First-principles data

C32H32N2O4S4 (P-1); r2SCAN+rVV10; mean Bader basin volume (C): 9.2 Å³; mean Bader basin volume (H): 6.7 Å³; mean Bader basin volume (O): 18.6 Å³; mean Bader basin volume (N): 11.5 Å³; mean Bader basin volume (S): 24.5 Å³
zinc-blende GaAs (F-43m); r2SCAN+SOC (remark: The undoped crystal's own electrons and holes change the coefficient by 10 μV/K or more up to 10¹⁸ per cm³ at 900 K, and the second set's often at heavier doping and lower temperature too. Those values hang on the gap, and on giving electrons and holes the same relaxation time. r2SCAN usually makes a gap too narrow. HSE06 gives these bands a gap of 1.26 eV); undoped Seebeck coefficient with scattering by density of states (600 K): -696 μV/K; undoped Seebeck coefficient with scattering by density of states (900 K): -457 μV/K
InZrHf2C (P4/mmm, no. 123); r2SCAN meta-GGA; electrons per atom (filled shells, Hf 5d): 3.0; band centre from the Fermi level (filled shells, Hf 5d): -2.73 eV; electrons per atom (filled shells, Zr 4d): 3.0; band centre from the Fermi level (filled shells, Zr 4d): -2.57 eV; electrons per atom (filled shells, In 5s): 1.1; band centre from the Fermi level (filled shells, In 5s): -6.80 eV
Sr3Na4P4 (Immm, no. 71); r2SCAN meta-GGA; distance to the next valence band: 0.23 eV
GaIn2BiSe6 (C2/c, no. 15); r2SCAN+rVV10; mean Bader charge (Bi): 1.18 e; mean Bader charge (In): 1.17 e; mean Bader charge (Ga): 1.05 e; mean Bader charge (Se): -0.76 e
SrGeS3 (C2/m, no. 12); r2SCAN+rVV10 (remark: without LO-TO splitting); top optical phonon: 443 cm-1
BaTeS2 (Imm2, no. 44); r2SCAN+SOC (remark: The undoped crystal's own electrons and holes change the coefficient by 10 μV/K or more up to 10¹⁸ per cm³ at 900 K, and the second set's often at heavier doping and lower temperature too. Those values hang on the gap, and on giving electrons and holes the same relaxation time. r2SCAN usually makes a gap too narrow. HSE06 gives these bands a gap of 1.64 eV); undoped conductivity over relaxation time (a, 600 K): 0.00020 ×10¹⁸ per Ω m s; undoped conductivity over relaxation time (a, 900 K): 0.012 ×10¹⁸ per Ω m s; undoped conductivity over relaxation time (b, 600 K): 0.00016 ×10¹⁸ per Ω m s; undoped conductivity over relaxation time (b, 900 K): 0.0095 ×10¹⁸ per Ω m s; undoped conductivity over relaxation time (c, 600 K): 8.9e-05 ×10¹⁸ per Ω m s; undoped conductivity over relaxation time (c, 900 K): 0.0058 ×10¹⁸ per Ω m s
PrCuSi (P63/mmc); r2SCAN meta-GGA; shear modulus: 51.2 GPa; Young's modulus: 130 GPa; Poisson ratio: 0.27; density: 6.20 g/cm³; hydrostatic bulk modulus: 91.3 GPa; universal anisotropy index: 0.50
CuY2P (Amm2, no. 38); r2SCAN meta-GGA; site moments (Cu): 0.04 μB
In3MgCa4 (R-3m, no. 166); HSEsol; density of states within about 0.4 eV of the Fermi level: 0.384 states/eV per atom
interface between La5Si3 and Si (111), with Au segregation; r2SCAN meta-GGA; interface energy: -0.25 J/m²
Ir2FeMg (P4/mmm, no. 123), Mn_Fe, 1 in 8; DFT (PBEsol); lattice constant a: 2.742 Å; lattice constant c: 7.340 Å; mean distance from the doped site to its 12 nearest neighbours: 2.606 Å; change in volume per atom: 0.024 %